Calculated properties

compound, space group, functional, result
CdTe, -, DFT-r2SCAN, unit cell volume 282.1 Å³; number of formula units Z 4; volume per atom 35.26 Å³
Na2B8O13, P2_1/c, vdW-DF-cx, cell volume V (92 atoms) 970.6 Å³; volume per atom 10.55 Å³
HfNb5Pd2, Immm, DFT-r2SCAN, cell volume V 280.6 Å³; number of formula units Z 2
KSrCO3F, P-6m2, DFT-PBEsol, unit cell volume (Z = 1) 111.5 Å³
CoNi2Ag3Al6, Pm, DFT-HSE06, unit cell volume (Z = 1) 168.1 Å³
Pb2ZrTiO6, P4mm, DFT-r2SCAN, cell volume 137.0 Å³; number of atoms in the cell 10; volume per atom 13.70 Å³
Ac3Bi2Ga3O12, Ia-3d, DFT-r2SCAN, cell volume V 2458 Å³; number of formula units Z 8
CaNi3Cu2, Cmmm, DFT-PBEsol, conventional cell volume (12 atoms) 162.9 Å³
KLi2BO3, Amm2, DFT-r2SCAN, unit cell volume (14 atoms) 205.1 Å³
CaMgPtGaO6, R3, DFT-PBEsol, unit-cell volume (hexagonal axes) 326.1 Å³; number of formula units Z 3
BiH3F6, R3, DFT-HSE06, cell volume (hexagonal axes) 375.9 Å³; number of formula units Z 3; volume per atom 12.53 Å³
Pb3HfTi2O9, Cm, DFT (LDA), unit cell volume (Z = 2) 377.2 Å³
LaHBrI, R3m, HSE06+D3, "cell volume (hexagonal axes, 12 atoms) 339.5 Å³"
LuPdGa2, Cmcm, r2SCAN+rVV10, volume of the unit cell (Z = 4) 278.4 Å³; volume per atom 17.40 Å³
Mg2ZnF6, I4_1/amd, DFT-PBE, unit cell volume 465.8 Å³; number of atoms in the cell 36
Zn4CrAlO7, P63/mmc, PBE+U, cell volume V 295.9 Å³; number of formula units Z 2
CaYNi2In4, Amm2, DFT-r2SCAN, cell volume V 334.6 Å³; number of atoms in the cell 16; volume per atom 20.91 Å³
NaPbBrF2, I4mm, r2SCAN+rVV10, volume of the conventional unit cell (10 atoms) 194.4 Å³; volume per atom 19.44 Å³
La8Ga15SbO36, Cm, r2SCANh, unit cell volume 1582 Å³; number of atoms in the cell 120; volume per atom 13.18 Å³
YGaSc4Al4N10, C2, PET-MAD-S 1.6+D3(BJ) (machine-learned potential), unit cell volume (40 atoms) 405.3 Å³; volume per atom 10.13 Å³
SrO2, Pa-3, DFT-PBEsol, volume of the unit cell 188.2 Å³; number of formula units Z 4; volume per atom 15.68 Å³
alpha-Cr2O3, -, DFT-r2SCAN, cell volume V (hexagonal axes) 290.1 Å³; number of formula units Z 6
Na3MnPu2S6, C2/m, DFT-r2SCAN, unit cell volume (24 atoms) 533.3 Å³
CrZrSe4, P3m1, r2SCAN+rVV10, volume of the conventional unit cell 141.2 Å³; number of formula units Z 1
Y2Zn5Ga3, P-4m2, DFT-r2SCAN, cell volume (10 atoms) 179.1 Å³
ScB7N8, Amm2, vdW-DF2, cell volume V 333.2 Å³; number of formula units Z 2
Ga6NP3As2, Pm, PET-OMAD-S (machine-learned potential), unit-cell volume (Z = 1) 230.0 Å³
GaSbSe2Te, P3m1, rev-vdW-DF2, unit-cell volume (5 atoms) 131.0 Å³
D019 Ti3In, -, MS-PBEl, conventional cell volume (Z = 2) 144.6 Å³
YSc2Pd3, P4/mmm, DFT-r2SCAN, conventional cell volume (6 atoms) 114.1 Å³; volume per atom 19.02 Å³
BaAg2SnSe2Te2, Fmm2, DFT-HSE06, unit cell volume (Z = 4) 1008 Å³
In2NiAg, F-43m, PET-OMat-S (machine-learned potential), volume of the conventional unit cell 297.3 Å³; number of formula units Z 4